Calculations on the C_O–F_i pair in monoclinic ZrO2 (P21/c) with HSE06 hybrid DFT (remark: C_O–F_i(0) can rearrange into a lower defect; the host may rearrange around C_O–F_i(0); C_O–F_i can rearrange into a lower defect) yield a metastable transition level above valence band (+1/0) of 2.79 eV and a metastable transition level below conduction band (+1/0) of 2.41 eV. Calculations on a F-for-C substitution paired with a vanadium-for-Si substitution in 4H-SiC with HSE06 hybrid DFT yield a metastable transition level above valence band (+2/+1) of 1.56 eV, a metastable transition level below conduction band (+2/+1) of 1.58 eV, a metastable transition level above valence band (+1/0) of 1.54 eV and a metastable transition level below conduction band (+1/0) of 1.60 eV.